DFT-PBEsol gives tetragonal Hf2Zr8ZnSb5 (I422) (face: (0 0 1)) an average surface energy of the equilibrium crystal shape of 1.66 J m-2, a Wulff area ratio A_{hkl}/A_total for the dominant form of 29 %, a Wulff shape flatness of 1.07, an elongation of the equilibrium crystal shape of 1, a sphericity of the equilibrium crystal shape of 0.98 and a nanoparticle formation energy (size 5 nm) of -0.435 eV per atom.